First-principles data

Mn<sub>2</sub>VGa in Fm-3m by r²SCAN + spin-orbit coupling => orbital magnetic moment of manganese with spins along the a axis 0.005 Bohr magnetons, orbital magnetic moment of vanadium with spins along the a axis -0.020 Bohr magnetons
Nb6FePt in Pm-3 by r²SCAN + spin-orbit coupling => orbital magnetic moment of iron with spins along the a axis 0.055 Bohr magnetons